Calculated properties

PdCs2Se2 [Immm, #71]
functional: GGA-PBEsol
unit-cell volume (Z = 2): 311.3 Å³

WBi2Te5 [P-1, #2]
functional: r²SCAN+rVV10
conventional cell volume (Z = 8): 2040 Å³

In15AuAg16Te24Se8 [P1, #1]
functional: r²SCAN+rVV10
volume of the conventional unit cell: 2027 Å³
number of atoms in the cell: 64
volume per atom: 31.67 Å³

CuKTe [P63/mmc, #194]
functional: GGA-PBEsol
unit cell volume (Z = 2): 167.8 Å³

GeV2O7 [C2/c]
functional: r²SCAN+rVV10
unit cell volume (Z = 4): 389.6 Å³

tetragonal silver iodide [P4/nmm, #129]
functional: SevenNet-0+D3(BJ) (machine-learned potential)
unit cell volume: 118.4 Å³
number of formula units Z: 2

MgAg2GeSe2Te2 [C2, #5]
functional: SevenNet-0 (machine-learned potential)
volume of the unit cell: 474.7 Å³
number of formula units Z: 2
volume per atom: 29.67 Å³

Sc5Ge2S3 [C2/m, #12]
functional: r²SCAN
conventional cell volume: 381.6 Å³
number of formula units Z: 2